GGA-PBEsol predicts that C$_{2}$MoTa [R$\bar{3}$m] has a conventional cell volume (hexagonal axes, 12 atoms) of 126.6 Å³.

r²SCAN predicts that MgMo$_{2}$O$_{4}$ [Fd$\bar{3}$m] has a unit cell volume of 650.2 Å³ and a number of formula units Z of 8.